formula & space group & theory & result \\
\hline
FeCrReO6 & P-421m & r²SCAN+rVV10 & unit cell volume 184.3 Å³; number of atoms in the cell 18; volume per atom 10.24 Å³ \\
lead(II) sulfide & #186 & LDA & unit cell volume (4 atoms) 119.9 Å³; volume per atom 29.97 Å³ \\
Cs₄BeP₂ & #166 & r²SCAN+rVV10 & unit cell volume (hexagonal axes, Z = 3) 831.2 Å³ \\
rock-salt TiN & Fm-3m & PBE & unit cell volume (Z = 4) 76.89 Å³ \\
Sn₇C & #215 & PET-MAD-S 1.6 (machine-learned potential) & unit cell volume 235.9 Å³; number of formula units Z 1; volume per atom 29.49 Å³ \\
Ba₂Se₃ & #2 & LDA & unit cell volume 158.0 Å³; number of formula units Z 1 \\
K2UO4 & I4/mmm & PBEsol & unit cell volume 245.6 Å³; number of formula units Z 2; volume per atom 17.54 Å³ \\
NiCu & #221 & r²SCAN-L & unit cell volume 22.35 Å³; number of atoms in the cell 2; volume per atom 11.18 Å³ \\